First-principles data

Crystal	Theory	Remark	Result
WS2 (0001) [P63/mmc] on MoS2 (0001) [R3m]	r²SCAN+rVV10 with HSE06 band edges	-	valence-band edge of WS2 above that of MoS2 0.233 eV; conduction-band edge of WS2 above that of MoS2 0.326 eV
Te (10-10) [P3121] on ZrO2 (110) [P21/c]	r²SCAN+rVV10 with HSE06 band edges	-	valence-band edge of Te above that of ZrO2 2.38 eV; conduction-band edge of Te above that of ZrO2 -2.41 eV
TiO2 (100) [P42/mnm] on MoTe2 (0001) [P63/mmc]	r²SCAN+rVV10 with HSE06 band edges	-	valence-band edge of TiO2 above that of MoTe2 -2.69 eV; conduction-band edge of TiO2 above that of MoTe2 -0.525 eV
BeO (0001)A [P63mc] on WS2 (0001) [P63/mmc]	r²SCAN+rVV10 with HSE06 band edges	-	valence-band edge of BeO above that of WS2 -2.11 eV; conduction-band edge of BeO above that of WS2 5.98 eV
P-4m2 InGaSb2(001) [zincblende (100)] on F-43m InAs(100), fit 3	r²SCAN+rVV10 with HSE06 band edges	not checked against measurements	valence-band edge of InGaSb2 above that of InAs 0.63 eV; conduction-band edge of InGaSb2 above that of InAs 0.45 eV
ScTaO4 (110) [P2/c] on BaMgF4 (010) [Cmc21]	r²SCAN+rVV10 with HSE06 band edges	-	valence-band edge of ScTaO4 above that of BaMgF4 2.75 eV; conduction-band edge of ScTaO4 above that of BaMgF4 -0.925 eV
Ca2SiO4 (010) [Pnma] on HfO2 (210) [Pca21]	r²SCAN+rVV10 with HSE06 band edges	-	valence-band edge of Ca2SiO4 above that of HfO2 0.194 eV; conduction-band edge of Ca2SiO4 above that of HfO2 0.0835 eV
CsAu (110) [Pm-3m] on Bi12GeO20 (110) [I23]	r²SCAN+rVV10 with HSE06 band edges	-	valence-band edge of CsAu above that of Bi12GeO20 1.38 eV; conduction-band edge of CsAu above that of Bi12GeO20 -0.922 eV